DFT results

Task: estimate the r2SCAN meta-GGA result for Mg2Be3(PO4)3(OH)·6H2O (P6_3, no. 173).
Answer: bulk over shear modulus 1.55, longitudinal sound speed 6.95 km/s, transverse sound speed 4.09 km/s, mean sound speed 4.54 km/s, Debye temperature 659 K and minimum lattice thermal conductivity 2.0 W/(m K)

Q: What does r2SCAN+rVV10 give for NaClO4·2H2O (P-1, no. 2)?
A: The bulk over shear modulus is 3.42, the longitudinal sound speed is 3.61 km/s, the transverse sound speed is 1.65 km/s, the mean sound speed is 1.86 km/s, the Debye temperature is 252 K and the minimum lattice thermal conductivity is 0.79 W/(m K).

Task: estimate the r2SCAN+rVV10 result for K2SmP2S7 (C2, no. 5).
Answer: bulk over shear modulus 2.63, longitudinal sound speed 3.21 km/s, transverse sound speed 1.61 km/s, mean sound speed 1.81 km/s, Debye temperature 182 K and minimum lattice thermal conductivity 0.41 W/(m K)

Q: What does r2SCAN meta-GGA give for MgAgIn (P-62m) (remark: metallic, and in good metals electrons carry most of the heat)?
A: The bulk over shear modulus is 4.58, the longitudinal sound speed is 3.42 km/s, the transverse sound speed is 1.41 km/s, the mean sound speed is 1.59 km/s, the Debye temperature is 174 K and the minimum lattice thermal conductivity is 0.47 W/(m K).

Q: What does r2SCAN+rVV10 give for Sn4Bi3 (R-3m, no. 166) (remark: metallic, and in good metals electrons carry most of the heat)?
A: The bulk over shear modulus is 1.94, the longitudinal sound speed is 3.09 km/s, the transverse sound speed is 1.71 km/s, the mean sound speed is 1.90 km/s, the Debye temperature is 181 K and the minimum lattice thermal conductivity is 0.37 W/(m K).

Q: What does r2SCAN meta-GGA give for Zr4Ir3 (R-3m) (remark: metallic, and in good metals electrons carry most of the heat)?
A: The bulk over shear modulus is 3.25, the longitudinal sound speed is 4.60 km/s, the transverse sound speed is 2.15 km/s, the mean sound speed is 2.42 km/s, the Debye temperature is 267 K and the minimum lattice thermal conductivity is 0.68 W/(m K).

Q: What does r2SCAN meta-GGA give for Sc6Bi2As (P-62m, no. 189) (remark: metallic, and in good metals electrons carry most of the heat)?
A: The bulk over shear modulus is 1.56, the longitudinal sound speed is 4.84 km/s, the transverse sound speed is 2.85 km/s, the mean sound speed is 3.16 km/s, the Debye temperature is 331 K and the minimum lattice thermal conductivity is 0.73 W/(m K).

Q: What does r2SCAN meta-GGA give for MnRhTiS4 (Cm, no. 8) (remark: metallic, and in good metals electrons carry most of the heat)?
A: The bulk over shear modulus is 1.98, the longitudinal sound speed is 5.35 km/s, the transverse sound speed is 2.94 km/s, the mean sound speed is 3.27 km/s, the Debye temperature is 377 K and the minimum lattice thermal conductivity is 0.94 W/(m K).